Calculated properties

r2SCAN run on Cd2P3I in C2/c finished: cell volume (24 atoms) = 581.8 Å³
PET-OMat-S (machine-learned potential) run on Mo3MnSn2C2 in P3m1 finished: cell volume = 114.5 Å³, number of formula units Z = 1
EAM (force field) run on Fe5Co2Ni3 in P2/m finished: cell volume = 113.6 Å³, number of formula units Z = 1
PBEsol run on K2PdO2 in Immm finished: cell volume (10 atoms) = 158.8 Å³, volume per atom = 15.88 Å³
HSE06+D3 run on ScAgTe2 in P-4m2 finished: cell volume = 126.7 Å³, number of formula units Z = 1, volume per atom = 31.67 Å³
r2SCAN run on rhombohedral double perovskite Ba2BiTaO6 finished: cell volume (hexagonal axes, 30 atoms) = 473.4 Å³
r2SCAN+rVV10 run on Rb2AuTaS4 in C2 finished: cell volume (Z = 2) = 454.7 Å³, volume per atom = 28.42 Å³
PBE run on SnSi3 in P3m1 finished: cell volume = 95.81 Å³, number of formula units Z = 1
AM05 run on PtAuAgZn in P4mm finished: cell volume (4 atoms) = 61.45 Å³
r2SCAN run on Sc2ThS4 in C2/m finished: cell volume (Z = 2) = 313.5 Å³
PBE run on indium monoantimonide in Pmmn finished: cell volume (Z = 2) = 112.8 Å³, volume per atom = 28.19 Å³
r2SCAN+U run on Li4NiMoO6 in C2 finished: cell volume = 212.9 Å³, number of formula units Z = 2
PBEsol run on W2NiSi in P4/mmm finished: cell volume = 54.30 Å³, number of formula units Z = 1
PET-MAD-S 1.6 (machine-learned potential) run on Ti6SnPb in Amm2 finished: cell volume = 293.4 Å³, number of atoms in the cell = 16, volume per atom = 18.34 Å³
r2SCAN+rVV10 run on Hg2P2Se5S in Cc finished: cell volume = 1003 Å³, number of formula units Z = 4
PET-OMat-S (machine-learned potential) run on HfZr3Fe4Cu2 in P1 finished: cell volume = 155.7 Å³, number of formula units Z = 1
r2SCAN+rVV10 run on Cs2ZnSnTe4 in I-42m finished: cell volume = 600.8 Å³, number of atoms in the cell = 16
r2SCAN run on Na2UAs2 in P-3m1 finished: cell volume = 126.4 Å³, number of formula units Z = 1, volume per atom = 25.28 Å³
PBE+U run on Na2CuMnF6 in P4mm finished: cell volume = 140.3 Å³, number of formula units Z = 1, volume per atom = 14.03 Å³
HSE06 run on LaYAgZn in F-43m finished: cell volume (16 atoms) = 413.9 Å³
r2SCAN run on Ag2HgSnS3Te in Cm finished: cell volume (16 atoms) = 426.4 Å³, volume per atom = 26.65 Å³
r2SCAN run on Co3Ni2Pt3Cu in C2 finished: cell volume = 225.9 Å³, number of atoms in the cell = 18
r2SCAN run on BaEu3Zn2 in P4mm finished: cell volume (Z = 1) = 202.9 Å³, volume per atom = 33.82 Å³
r2SCAN run on Nb2Cu in Fmmm finished: cell volume = 190.9 Å³, number of formula units Z = 4